At the r²SCAN, harmonic level, GaCr12N6 (R-3) shows a lowest Γ-point optical phonon frequency (r2SCAN, negative if imaginary) of 112 1/cm, a max. phonon frequency at q = 0 (r2SCAN, without NAC) of 694 1/cm, a softest cell-doubling zone-boundary phonon in r2SCAN (imaginary frequencies given as negative) of 68 1/cm, a r²SCAN minimum phonon frequency (negative if imaginary, otherwise set to 0) of 0 1/cm, a highest phonon frequency calculated with r2SCAN of 698 1/cm and a r²SCAN mean phonon frequency of 338 1/cm.

According to r²SCAN, harmonic, LiTi3O6 (C2/m) has a lowest Γ-point optical phonon frequency (r2SCAN, negative if imaginary) of 106 1/cm, a max. phonon frequency at q = 0 (r2SCAN, without NAC) of 664 1/cm, a softest cell-doubling zone-boundary phonon in r2SCAN (imaginary frequencies given as negative) of 45 1/cm, a r²SCAN minimum phonon frequency (negative if imaginary, otherwise set to 0) of 0 1/cm, a highest phonon frequency calculated with r2SCAN of 725 1/cm and a r²SCAN mean phonon frequency of 380 1/cm.

At the r²SCAN, harmonic level, cubic LAO (Pm-3m) shows a lowest Γ-point optical phonon frequency (r2SCAN, negative if imaginary) of 156 1/cm, a max. phonon frequency at q = 0 (r2SCAN, without NAC) of 664 1/cm, a softest cell-doubling zone-boundary phonon in r2SCAN (imaginary frequencies given as negative) of -106 1/cm, a r²SCAN minimum phonon frequency (negative if imaginary, otherwise set to 0) of -106 1/cm and a highest phonon frequency calculated with r2SCAN of 787 1/cm.

According to r²SCAN, harmonic, Ti9Mo3Al4 (Pm-3m) has a lowest Γ-point optical phonon frequency (r2SCAN, negative if imaginary) of 120 1/cm, a max. phonon frequency at q = 0 (r2SCAN, without NAC) of 364 1/cm, a softest cell-doubling zone-boundary phonon in r2SCAN (imaginary frequencies given as negative) of 86 1/cm, a r²SCAN minimum phonon frequency (negative if imaginary, otherwise set to 0) of 0 1/cm, a highest phonon frequency calculated with r2SCAN of 371 1/cm and a r²SCAN mean phonon frequency of 223 1/cm.